DFT results

Compound, Space group, Method, Linear dichroism of the S K edge [Mb], Depth of the S K edge's first peak under the conduction band by the Bethe-Salpeter equation [eV]
ordered CdSe0.5S0.5, "P3m1, no. 156", BSE on r²SCAN, 0.05, -1.5
CaBi4S7, "Cm, no. 8", BSE on r²SCAN, 0.14, -0.9